We ran r²SCAN on MoIrAl3 in P213 and found that its theoretical band gap is 0.00 eV.